Computed values

## cubic Ni$_3$Ge (110) deposited on tetragonal Ba$_2$ZrO$_4$ (001)
r2SCAN+rVV10 results
shortest distance across the interface: 1.78 angstrom
interface dipole potential: 2.86 eV